DFT (r2SCAN) run on ScZrNiCu [F-43m] finished: nearest-neighbour Sc–Ni distance = 2.78 Å, nearest-neighbour Zr–Cu distance = 2.78 Å, nearest-neighbour Zr–Ni distance = 2.78 Å
DFT (r2SCAN) run on Zr2MnAl3 [P63/mmc] finished: closest Al–Al contact distance = 2.63 Å, nearest-neighbour Mn–Al distance = 2.65 Å, nearest-neighbour Zr–Al distance = 3.07 Å